Computed values

According to r2SCAN, Ca₂CuAu (Amm2) has a width of hyperbolic range of 0.00 eV and a mean interband ε2 from 800 to 2500 nm of 26. At the r2SCAN+rVV10 level, R-3c Al2O3(0001) on P-3m1 HfS2(0001) shows a work of separation of 0.420 J/m², a shortest distance across of 2.64 Å and an interface dipole of 0.372 eV. At the WC level, lithium orthoniobate (Imm2) shows a formation energy of -2.25 eV per atom. According to r2SCAN, AcCuS₂ (P2₁/c) has an energy above hull of 17 meV/atom, a cohesive energy of 5.02 eV/atom, a density of 6.19 g/cm³ and a formation energy with spin-orbit coupling of -1.685 eV/atom. At the HSE06 level, Ni3Si (Pm-3m) (+2% uniaxial strain along [110]) (remark: without LO-TO splitting) shows a highest zone-center phonon frequency of 331 cm⁻¹. According to r2SCAN, Ca₃Ga₂Sn₂SiO₁₂ (I4₁/acd) (at 300 K) has a lattice thermal conductivity (a) of 5.5 W/(m K), a lattice thermal conductivity (b) of 5.5 W/(m K) and a lattice thermal conductivity (c) of 7.2 W/(m K). At the r2SCAN level, the (211) surface of In5GaPb4 (P4/m) shows a work function of 3.91 eV. At the MPB, on r2SCAN with the gap of HSE06 level, ZnBeTe₂ (Pna2₁) shows a least pitch of two waveguides at 633 nm of 601 nm. At the r2SCAN's bands fitted to HSE06's (with spin-orbit coupling) level, ordered MgSiAs₀.₅P₁.₅ (C2) shows a band gap of the bands used, in HSE06 with spin-orbit coupling of 1.91 eV. According to r2SCAN, the (11-20) surface of MgAl2O4 (P3m1) (ending in half a plane of AlO2 over MgAlO2, from the bulk band edges) has a surface electron affinity of 0.98 eV. At the r2SCAN+rVV10 level, BaSrSiSe₄ (P2₁/m) shows an electrons per atom (filled shells, Ba 5p) of 6.0, a band centre from the valence band top (filled shells, Ba 5p) of -12.65 eV, an electrons per atom (filled shells, Si 3p) of 2.3, an electrons per atom (filled shells, Se 4p) of 5.0 and a band centre from the valence band top (filled shells, Se 4p) of -1.87 eV. At the r2SCAN level, Ba₂Cu₄BiSb₃ (P-4m2) shows a states at the Fermi level per eV per atom of its element (Ba 5d) of 0.19, a states at the Fermi level per eV per atom of its element (Cu 3d) of 0.15, a states at the Fermi level per eV per atom of its element (Bi 6s) of 0.034, a states at the Fermi level per eV per atom of its element (Bi 6p) of 0.50, a states at the Fermi level per eV per atom of its element (Sb 5s) of 0.029 and a states at the Fermi level per eV per atom of its element (Sb 5p) of 0.46. According to r2SCAN+rVV10, C₁₄H₁₂CdN₈S₂ (C2/c) has an elastic constant (C11) of 20.4 GPa, an elastic constant (C12) of 15.1 GPa, an elastic constant (C13) of 13.1 GPa, an elastic constant (C22) of 20.9 GPa, an elastic constant (C23) of 15.4 GPa and an elastic constant (C33) of 22.6 GPa. According to r2SCAN with spin–orbit coupling, electrons as charge carriers in InAlO₃ (Pnma) has a Seebeck coefficient at 300 K (doping 1e+18 per cm³) of -340 μV/K, a Seebeck coefficient at 300 K (doping 1e+19 per cm³) of -157 μV/K and a Seebeck coefficient at 300 K (doping 1e+20 per cm³) of -44 μV/K. According to a dielectric-dependent hybrid with spin–orbit coupling, the Sr₀.₅Pb₀.₅SnO₃–Sr₀.₅Ca₀.₅ZrO₃ heterointerface, strained to Sr₀.₅Ca₀.₅ZrO₃ (001) (remark: this method failed a lab check: barrier for electrons) has an electron barrier from the first layer into the second of 1.750 eV. According to LDA, Mg₂NiAl (P6₃/mmc) has a density of states within about 0.2 eV of the Fermi level of 0.343 states/eV per atom.